Simulation summary

We ran HSE06+D3 on bismuthinite (Bi₂S₃) and found that its unit cell volume (20 atoms) is 501.9 Å³. When AlB2-type ScB₂ is calculated with PBEsol, the unit cell volume is 29.49 Å³ and the number of formula units Z is 1. When wurtzite CdTe [P63mc] is calculated with SCAN, the unit cell volume (4 atoms) is 138.2 Å³. When Zr2CIn MAX phase [P63/mmc] is calculated with PBEsol, the unit cell volume (8 atoms) is 144.0 Å³. When cubic inverse perovskite Sr₃GeO is calculated with SOGGA, the unit cell volume (Z = 1) is 124.9 Å³. When ThPtBiH [F-43m] is calculated with r2SCAN+rVV10, the unit cell volume is 317.9 Å³, the number of atoms in the cell is 16 and the volume per atom is 19.87 Å³. When AuScBrI₃ [P1] is calculated with r2SCAN+D3(BJ), the unit cell volume is 234.2 Å³ and the number of atoms in the cell is 6. When Mg₂Cu₃Ag [R3̄m] is calculated with WC, the unit cell volume (hexagonal axes) is 273.6 Å³, the number of atoms in the cell is 18 and the volume per atom is 15.20 Å³. When Sc₂Ni₃Ga₅ [Cmc2₁] is calculated with r2SCAN, the unit cell volume (40 atoms) is 595.2 Å³. We ran r2SCAN on CrRh₂Pt₈ [C2/m] and found that its unit cell volume (22 atoms) is 327.4 Å³. When ordered Na₀.₂₅Li₀.₇₅O [Cm] is calculated with r2SCAN, the unit cell volume is 161.1 Å³ and the number of atoms in the cell is 16. We ran PET-OMat-S (machine-learned potential) on Hf₃VO₈ [C2/m] and found that its unit cell volume is 290.8 Å³ and its number of formula units Z is 2. We ran PET-OMat-S+D3(BJ) (machine-learned potential) on ordered SnS₁.₅Se₀.₅ [P1̄] and found that its unit cell volume is 282.9 Å³ and its number of atoms in the cell is 12. We ran WC on ordered K₀.₅Na₁.₅O [Pn3̄m] and found that its unit cell volume is 197.0 Å³ and its number of atoms in the cell is 12. We ran PBEsol on NdInOS [P4/nmm] and found that its unit cell volume is 156.6 Å³, its number of formula units Z is 2 and its volume per atom is 19.57 Å³. When URuSb₂ [P4/nmm] is calculated with r2SCAN, the unit cell volume (Z = 2) is 183.2 Å³.